Compound & Space group & Method & Remark & Formation enthalpy [eV/atom] & lab value \\
\hline
Fr3LaF6 & C2/m, #12 & r²SCAN & - & -3.5 & - \\
TaSn2SSe5 & Cm, #8 & r2SCAN+D3(BJ) & - & -0.6 & - \\
EuAg4In8 & I4/mmm, #139 & r²SCAN & - & -0.2 & - \\
HoCoSn & Pnma, #62 & r²SCAN & - & -0.5 & - \\
CsCl-type yttrium antimonide & - & LAK & - & -0.8 & YSb (NaCl type, Fm-3m): formation enthalpy -50 kcal/mol, or -1.08 eV/atom \\
As2SeS2 & C2/m, #12 & r2SCAN+rVV10 & - & -0.1 & - \\
MnNi2Al3 & P4/mmm, #123 & DFT-LDA & doubtful: it includes the strain energy of another functional's geometry & -0.5 & - \\
Ti5Cu & Cmmm, #65 & r²SCAN & - & 0.0 & - \\
Ca2SiO4 & C2/c & HSE & - & -3.1 & Ca2SiO4 (β, P21/c): formation enthalpy -551.5 kcal/mol (298 K) \\
MgPt2In & P4/mmm & MS2 & - & -0.7 & - \\
Nb2SeS3 & P-3m1, #164 & DFT-LDA & doubtful: it includes the strain energy of another functional's geometry & -1.1 & - \\
Ca2Ta2O7 & Fd-3m & r²SCAN & - & -3.3 & - \\
Mo2IrB2 & P4/mbm & r²SCAN & - & -0.4 & - \\
neptunium arsenide & Fm-3m, #225 & r²SCAN & - & -1.4 & - \\
FeRuRh6 & P4/mmm, #123 & r²SCAN & - & 0.0 & - \\
Y2NbMnSi2 & P-4m2, #115 & r²SCAN & - & -0.6 & - \\